First-principles data

DFT-r2SCAN gives Ti2Nb (No. 164) a density ρ of 5.93 g/cm³, an energy relative to competing phases of 64 meV per atom, a cohesive energy (E_coh) of 5.18 eV/atom and a DOS(E_F) of 1.50 per eV per atom. r2SCAN+rVV10 predicts that Sc4Te5 (P63/mmc) (no spin) has a density ρ of 5.40 g/cm³, a cohesive energy (E_coh) of 4.65 eV/atom and a DOS(E_F) of 0.365 per eV per atom. r2SCAN+rVV10 gives hafnium tantalum bismuth zirconium oxide glass (Hf0.32Ta0.27Bi0.24Zr0.17O2.015) (remark: a learned potential made the glass) a density ρ of 8.052 g/cm³, a Young modulus of 96.560 GPa, an average cation CN of 5.959, an average nearest-neighbor bond length of 2.122 Å and a formation energy of -3.023 eV/atom. DFT-r2SCAN gives Ti8TaW11N20 (No. 6) a density ρ of 12.02 g/cm³, a cohesive energy (E_coh) of 6.80 eV/atom and a DOS(E_F) of 0.18 per eV per atom. r2SCAN+rVV10 gives amorphous Ti58Zr26Ta16 oxide (remark: a learned potential made the glass) a density ρ of 5.105 g/cm³, a Young modulus of 127.453 GPa, an average cation CN of 5.938, an average nearest-neighbor bond length of 2.004 Å and a formation energy of -3.338 eV/atom. r2SCAN+U predicts that Bi4Ni2O9 (No. 14) has a density ρ of 9.43 g/cm³ and an energy relative to competing phases of 45 meV per atom. DFT-r2SCAN predicts that CaNi2P2 (No. 139) has a density ρ of 5.17 g/cm³, an energy relative to competing phases of -43 meV per atom, a cohesive energy (E_coh) of 4.56 eV/atom and a DOS(E_F) of 0.41 per eV per atom. DFT-r2SCAN gives Mn2NiGa martensite (No. 119) a density ρ of 7.64 g/cm³, an energy relative to competing phases of 17 meV per atom and a DOS(E_F) of 0.64 per eV per atom.